DFT results

When ordered Hf0.75Ti0.25N (R-3m) is calculated with r²SCAN, the dω_max/dP is 3.2 cm-1/GPa, the mode Grüneisen parameter of the highest-frequency phonon is 1.67, the lowest mode Grüneisen constant from 50 cm-1 upwards is 1.5 and the bulk modulus is 277 GPa.
We ran r²SCAN on InGa2Sn (P4/mmm) and found that its elastic stiffness C11 is 60.2 GPa, its elastic stiffness C12 is 54.7 GPa, its elastic stiffness C13 is 40.8 GPa, its elastic stiffness C33 is 64.5 GPa, its elastic stiffness C44 is 12.7 GPa and its elastic stiffness C66 is 3.7 GPa.
We ran HSE on Ru_Sn in L12 Ni3Sn (Pm-3m) (sublattice concentration 1/8) (remark: doubtful) and found that its energy of substitution is -1.03 eV.
We ran BEEF-vdW on SrRhF6 (R-3m) and found that its density of states N(E) averaged over approximately E_F ± 0.2 eV is 0.783 states/eV per atom, its spin polarisation in the vicinity of the Fermi level is -98.42 % and its largest atomic spin magnetic moment is 0.659 μB.